Computed values

| crystal | space group | system | lab value | theory | remark | result |
|---|---|---|---|---|---|---|
| TaNb3Mo | Cm | - | - | r²SCAN | - | states at the Fermi level per eV per atom of its element (Ta 5d) 0.99; states at the Fermi level per eV per atom of its element (Nb 4d) 0.98; states at the Fermi level per eV per atom of its element (Mo 4d) 0.64 |
| CaCrF6 | No. 225 | fixed CaTiF6 cell | - | PBEsol | - | density of states within about 0.2 eV of the Fermi level 0.946 states/eV per atom; spin polarisation near the Fermi level 100 %; largest spin moment on one atom 1.894 μB |
| InGaF4 | No. 12 | - | - | r²SCAN | - | hydrostatic bulk modulus 39.9 GPa |
| UAu2 | P6/mmm | - | - | HSE06 | not the ground state; doubtful: it relaxed to a cell whose proportions differ from the given one's by over 8% | net magnetic moment 0.80 μB per atom |
| Cs3TaO4 | No. 62 | - | - | r²SCAN | - | bulk modulus 27 GPa |
| ZnInPSe | No. 160 | - | - | r2SCAN's bands fitted to HSE06's (with spin-orbit coupling) | - | band gap of the bands used, in HSE06 with spin-orbit coupling 1.65 eV |
| LaYInAl | F-43m | - | - | r²SCAN | - | bulk modulus 57 GPa |
| Zn4SSeTe2 | No. 8 | uniaxial strain ε = -1.5% along [010] | - | r2SCAN+SOC | - | calculated smallest direct gap 0.590 eV |
| orthorhombic ruthenium ditelluride | - | - | RuTe2 (phase not stated): band gap = 0.25 eV; RuTe2 (pyrite, Pa-3): density = 9.066 g/cm³ | r2SCANh | - | calculated least direct gap 1.81 eV; calculated band gap with spin-orbit coupling 0.99 eV; density 8.63 g/cm³; energy above competing phases -491 meV/atom |
| Cu3Au-type Au3Li | - | fixed Au3Cu cell | - | HSE06 | - | lowest optical phonon at the zone centre (negative if imaginary) 89.23 cm⁻¹ |
| Ag3Bi3SnSe8 | No. 166 | p-type transport | - | r2SCAN + SOC | The undoped crystal's own electrons and holes change the coefficient by 10 μV/K or more up to 10¹⁹ per cm³ at 300 K, up to 10²⁰ at 600 K and up to 10²⁰ at 900 K, and the second set's often at heavier doping and lower temperature too. Those values hang on the gap, and on giving electrons and holes the same relaxation time. r2SCAN usually makes a gap too narrow. HSE06 gives these bands a gap of 0.45 eV | Seebeck coefficient at 300 K (doping 1e+18 per cm³) 165 μV/K; Seebeck coefficient at 300 K (doping 1e+19 per cm³) 265 μV/K; Seebeck coefficient at 300 K (doping 1e+20 per cm³) 134 μV/K; Seebeck coefficient at 300 K (doping 1e+21 per cm³) 71 μV/K |
| I-42d MgSiAs2(101) on I-42d AgAlSe2(101), fit 3 | - | - | - | HSE06 | this method missed its lab check | valence offset (film less substrate) 0.06 eV; conduction offset (film less substrate) -0.50 eV |
| Hf2Nb2Al3 | No. 191 | - | - | r²SCAN | - | absorption of a small sphere in water (400 to 700 nm) 15 μm²/μm³; absorption of a small sphere in water (700 to 1350 nm) 4.1 μm²/μm³ |
| MgZr5Zn4 | No. 123 | - | - | r²SCAN | - | formation energy -0.23 eV per atom |
| WB6O12 | No. 148 | - | - | HSE06 | - | calculated band gap 4.98 eV |
| SrCoRhO6 | P1 | - | - | r2SCAN+U | - | electrons per atom (filled shells, Co 3d) 6.9; band centre from the valence band top (filled shells, Co 3d) -3.49 eV; electrons per atom (filled shells, Rh 4d) 6.5; band centre from the valence band top (filled shells, Rh 4d) -4.44 eV; electrons per atom (filled shells, O 2p) 4.8; band centre from the valence band top (filled shells, O 2p) -2.78 eV |